First-principles data

r²SCAN+rVV10 gives Na₂TlTbCl₆ (No. 146) a conduction-band density-of-states effective mass of 6.7 m_0, an effective density of states at the conduction band edge at 300 K of 4.4e+20 per cm³, an energy distance from the lowest conduction band to the next of 0.04 eV, a hole eff. mass of 4.3 m_0, a DOS effective mass m*_DOS (holes) of 5.0 m_0 and an effective DOS Nv (T = 300 K) of 2.8e+20 per cm³.

r²SCAN+rVV10 predicts that Ba3V2S7 (P63) has a conduction-band density-of-states effective mass of 5.6 m_0, an effective density of states at the conduction band edge at 300 K of 3.4e+20 per cm³, a gap to the next-higher conduction band in the same spin channel of 0.14 eV, an E_CBM(opposite spin) − E_CBM of 0.27 eV, a hole eff. mass of 1.8 m_0 and a DOS effective mass m*_DOS (holes) of 4.2 m_0.

r²SCAN+rVV10 predicts that C₄H₄Al₂Br₆N₂ (No. 14) has a conduction-band density-of-states effective mass of 16 m_0, an effective density of states at the conduction band edge at 300 K of 1.6e+21 per cm³, an energy distance from the lowest conduction band to the next of 0.00 eV, a hole eff. mass of 4.7 m_0, a DOS effective mass m*_DOS (holes) of 5.1 m_0 and an effective DOS Nv (T = 300 K) of 2.9e+20 per cm³.

DFT (r2SCAN) predicts that AgFeCr4Se8 (F-43m) has a conduction-band density-of-states effective mass of 4.6 m_0, an effective density of states at the conduction band edge at 300 K of 2.5e+20 per cm³, a gap to the next-higher conduction band in the same spin channel of 0.00 eV, an E_CBM(opposite spin) − E_CBM of 0.96 eV, a hole eff. mass of 0.62 m_0 and a DOS effective mass m*_DOS (holes) of 1.0 m_0.

DFT (r2SCAN) gives GaAl₂(PO₄)₃ (No. 5) a conduction-band density-of-states effective mass of 0.60 m_0, an effective density of states at the conduction band edge at 300 K of 1.2e+19 per cm³, an energy distance from the lowest conduction band to the next of 1.41 eV, a hole eff. mass of 10 m_0, a DOS effective mass m*_DOS (holes) of 16 m_0 and an effective DOS Nv (T = 300 K) of 1.6e+21 per cm³.

r²SCAN+rVV10 gives PbBi4Te7 (P-3m1) a conduction-band density-of-states effective mass of 0.29 m_0, an effective density of states at the conduction band edge at 300 K of 3.9e+18 per cm³, an energy distance from the lowest conduction band to the next of 0.18 eV, a hole eff. mass of 0.28 m_0, a DOS effective mass m*_DOS (holes) of 0.29 m_0 and an effective DOS Nv (T = 300 K) of 4e+18 per cm³.

DFT (r2SCAN) gives thallium indium sulfide-III a conduction-band density-of-states effective mass of 0.51 m_0, an effective density of states at the conduction band edge at 300 K of 9.1e+18 per cm³, an energy distance from the lowest conduction band to the next of 1.00 eV, a hole eff. mass of 0.42 m_0, a DOS effective mass m*_DOS (holes) of 1.1 m_0 and an effective DOS Nv (T = 300 K) of 3e+19 per cm³.

r²SCAN+rVV10 predicts that Na₂Pb₃UTe₆ (No. 12) has a conduction-band density-of-states effective mass of 10 m_0, an effective density of states at the conduction band edge at 300 K of 8e+20 per cm³, a gap to the next-higher conduction band in the same spin channel of 0.03 eV, a hole eff. mass of 0.56 m_0, a DOS effective mass m*_DOS (holes) of 0.52 m_0 and an effective DOS Nv (T = 300 K) of 9.4e+18 per cm³.